When MnCo2NiGa4 in R-3m is calculated with DFT (r2SCAN), the average spin moment per Mn atom including induced moments is 3.4 μB and the average spin moment per Co atom including induced moments is 1.1 μB.
We ran hybrid DFT (HSE06) on Sn3Cu5Ni4 in #156 ((11-20) plane strained biaxially by +1%) and found that its calculated electronic band gap is 0.00 eV.
We ran r2SCAN with HSE06 band edges on interstitial Se in CaMgSe2 in R-3m and found that its transition level ε(+/2+) measured from the VBM is 0.34 eV, its transition level ε(+/2+) measured down from the CBM is 3.03 eV, its transition level ε(0/+) measured from the VBM is 0.54 eV, its transition level ε(0/+) measured down from the CBM is 2.83 eV, its transition level ε(2−/−) measured from the VBM is 3.08 eV and its transition level ε(2−/−) measured down from the CBM is 0.28 eV.
We ran HSE06 with spin–orbit coupling on free carriers (electrons) in Sn2Ca6NF in #225 and found that its thermoelectric power at 900 K and a carrier density of 1e+18 cm⁻³ is -156 μV K⁻¹, its thermoelectric power at 900 K and a carrier density of 1e+19 cm⁻³ is -304 μV K⁻¹ and its thermoelectric power at 900 K and a carrier density of 1e+20 cm⁻³ is -148 μV K⁻¹.